At the PET-OMAD-S (machine-learned potential) level, lutetium selenide (LuSe) (P63mc) shows a unit cell volume of 113.9 Å³ and a number of formula units Z of 2.